Formula; Symmetry; Case; Theory; Remark; Result
GeSn4Te5; R-3m, No. 166; -; r²SCAN+rVV10; -; "stiffness coefficient c11 91.7 GPa; stiffness coefficient c12 17.1 GPa; stiffness coefficient c13 34.1 GPa; stiffness coefficient c33 75.8 GPa; stiffness coefficient c44 54.2 GPa; stiffness coefficient c14 23.8 GPa"
AlLi8; I4/mmm, No. 139; -; PBEsol; doubtful; electronic DOS in a window of about ±0.2 eV centered on the Fermi energy 0.404 states/eV per atom
TiCrIrAl; F-43m; -; r²SCAN; -; "average atomic basin volume of titanium from Bader analysis 9.3 Å3; average atomic basin volume of chromium from Bader analysis 13.1 Å3; average atomic basin volume of iridium from Bader analysis 27.5 Å3; average atomic basin volume of aluminum from Bader analysis 6.4 Å3"
bismuth oxyselenide; I4/mmm, No. 139; electrons; HSE06 + spin-orbit coupling; -; "S (900 K, doping 1e+18 cm⁻³) -378 μV K⁻¹; S (900 K, doping 1e+19 cm⁻³) -277 μV K⁻¹; S (900 K, doping 1e+20 cm⁻³) -142 μV K⁻¹"